Computed values

cubic Cs2TlBiBr6 (No. 225) by r2SCAN => unit cell volume 1705 Å³, number of formula units Z 4
ilmenite CdTiO3 by r2SCAN => unit cell volume (hexagonal axes) 354.6 Å³, number of formula units Z 6